DFT results

r²SCAN+D3(BJ) run on C₁₄H₁₄N₄O₆ in P1̄, no. 2, uniaxial [010] strain of +2.4%, laterally clamped finished: strain-induced change in total energy = 0.989 meV per atom, σ_uniaxial (tensile > 0) = 1.479 GPa
PET-OMAD-S (machine-learned potential) run on TaNbRu₂Cu₄ in Pmm2, no. 25, [001] axis strained uniaxially by -2% finished: strain-induced change in total energy = 2.073 meV per atom, σ_uniaxial (tensile > 0) = -2.456 GPa
LDA run on Sr₂CaGaN₃ in P4/mmm, no. 123, shear strain of +5.4% between the [110] and [001] directions finished: strain-induced change in total energy = 5.451 meV per atom, shear stress = 1.870 GPa
SevenNet-0 (machine-learned potential) run on SnBi₄S₇ in Cm, no. 8, uniaxial [100] strain of -4.5%, laterally clamped finished: strain-induced change in total energy = 6.116 meV per atom, σ_uniaxial (tensile > 0) = -1.647 GPa
PBEsol+U run on chalcopyrite ZnSnAs₂ in I4̄2d, no. 122, [001] axis strained uniaxially by -2.4% finished: strain-induced change in total energy = 2.640 meV per atom, σ_uniaxial (tensile > 0) = -1.376 GPa
r²SCAN run on InGaAlP₃ in P3m1, no. 156, (0001)-plane biaxial strain: +1% finished: strain-induced change in total energy = 2.370 meV per atom, ⟨σ∥⟩ (tension positive) = 1.711 GPa
MACE-MPA-0 (machine-learned potential) run on NbSi₂ in Cmcm, no. 63, (001)-plane biaxial strain: -1.2% finished: strain-induced change in total energy = 2.829 meV per atom, ⟨σ∥⟩ (tension positive) = -2.540 GPa
PET-MAD-S 1.6+D3(BJ) (machine-learned potential) run on MgZnSe2 in P3m1, +4.5% uniaxial strain along [0001], other dimensions held finished: strain-induced change in total energy = 15.06 meV per atom, σ_uniaxial (tensile > 0) = 4.316 GPa